Computed values

formula & symmetry & theory & surface IP [eV] \\
\hline
orthorhombic AcSi$_{2}$P$_{2}$N$_{7}$(010) slab & Pmn2$_{1}$ & r2SCAN & 5.3 \\